DFT results

Hf3TiRu2 (space group Amm2) by PET-OMat-S (machine-learned potential) => unit cell volume 213.7 Å³, number of formula units Z 2, volume per atom 17.81 Å³
U3Rh2HgZn3 (space group P-62m) by r2SCAN => unit cell volume (9 atoms) 179.9 Å³, volume per atom 19.99 Å³
HfTi3Si3Ge (space group Pm) by PBE => unit cell volume 126.7 Å³, number of atoms in the cell 8, volume per atom 15.84 Å³
Rh2TaSn (space group I4/mmm) by r2SCAN => unit cell volume 128.6 Å³, number of formula units Z 2, volume per atom 16.07 Å³
HfSi2N4 (space group I-42d) by PBE => unit cell volume 298.4 Å³, number of formula units Z 4
Mn2CoSi (space group F-43m) by PBEsol => unit cell volume 170.8 Å³, number of formula units Z 4
InGa4Sb5 (space group Cm) by r2SCAN => unit cell volume 601.4 Å³, number of formula units Z 2
CaCO3 (space group P212121) by r2SCAN => unit cell volume (20 atoms) 207.6 Å³
BaBiO2Cl (space group Cmcm) by r2SCAN+rVV10 => unit cell volume (20 atoms) 430.2 Å³, volume per atom 21.51 Å³
ScGeTaO6 (space group P42nm) by PBEsol => unit cell volume (18 atoms) 197.4 Å³
RuO4 (space group C2/c) by HSE06+D3 => unit cell volume 327.5 Å³, number of atoms in the cell 20
CaTc4Al8 (space group I4/mmm) by r2SCAN => unit cell volume 421.2 Å³, number of formula units Z 2
ZnHg3Te4 (space group P-43m) by Stillinger-Weber (force field) => unit cell volume (8 atoms) 258.5 Å³
AlIrCl6 (space group C2) by r2SCAN+rVV10 => unit cell volume (16 atoms) 351.7 Å³
BaZnSbF (space group P4/nmm) by r2SCAN+rVV10 => unit cell volume 189.6 Å³, number of formula units Z 2
HfTe3 (space group P4/nmm) by MACE-MPA-0 (machine-learned potential) => unit cell volume (8 atoms) 237.6 Å³